{"compound": "MoCsTeO6", "space_group": "Imma", "method": "DFT (PBE)", "magnetic moment [μB per formula unit]": 0.00}
{"compound": "Ta5SeS", "space_group": "P4/nmm", "method": "r2SCAN+D4", "magnetic moment [μB per formula unit]": 0.00}
{"compound": "In3Zr7N2", "space_group": "Cmmm", "method": "r2SCAN meta-GGA", "magnetic moment [μB per formula unit]": 0.00}
{"compound": "Na2GeOsO6", "space_group": "P21/c", "method": "r2SCAN meta-GGA", "magnetic moment [μB per formula unit]": 2.0}